DFT results

Compound	Space group	System	Functional	Result
tetragonal Pt₂Fe(001)	No. 139	11.3 Å film	r2SCAN	surface energy 1.59 J/m²
tetragonal GaNb₄Si	No. 124	-	r2SCAN	avg. Bader charge (Nb) 0.60 e; avg. Bader charge (Ga) -1.08 e; avg. Bader charge (Si) -1.32 e
orthorhombic SnRa₃Si₃Se	No. 62	-	r²SCAN+rVV10	heat of formation -0.83 eV per atom
K3AgCu2F9	P-1	-	r²SCAN+U	closest Cu–F contact distance 1.86 angstrom; closest Ag–F contact distance 2.10 angstrom; closest K–F contact distance 2.76 angstrom
tetragonal Pt₂Ni₉Co	No. 123	-	r2SCAN	Fermi-level DOS projected onto Co 3d orbitals (per eV per Co atom) 0.99; Fermi-level DOS projected onto Ni 3d orbitals (per eV per Ni atom) 1.23; Fermi-level DOS projected onto Pt 5d orbitals (per eV per Pt atom) 0.48
orthorhombic RuMgY₂	No. 62	-	r2SCAN	yttrium electric field gradient (V_zz) -5.94 ×10²¹ V/m²; η_Q(Y) 0.76; magnesium electric field gradient (V_zz) 1.29 ×10²¹ V/m²; η_Q(Mg) 0.46; unsigned quadrupole coupling constant (QCC) of Mg 6.19 MHz; highest nuclear quadrupole resonance frequency of magnesium 1.79 MHz
trigonal In₂AgCsBr₈	No. 147	-	r²SCAN+rVV10	cesium electric field gradient (V_zz) 0.33 ×10²¹ V/m²; η_Q(Cs) 0.00; unsigned quadrupole coupling constant (QCC) of Cs 0.028 MHz; highest nuclear quadrupole resonance frequency of cesium 0.006 MHz; silver electric field gradient (V_zz) -0.83 ×10²¹ V/m²; η_Q(Ag) 0.00
tetragonal Cd₅SSe₃Te	No. 107	-	PBEsol	average volume per atom 22.9 Å³/atom